Calculated properties

RbV5Te8 (C2/m, no. 12) | r2SCAN+rVV10 | net magnetization: 0.72 μB per atom
Rh3Pt (Pm-3m, no. 221) | r2SCAN | net magnetization: 0.00 μB per atom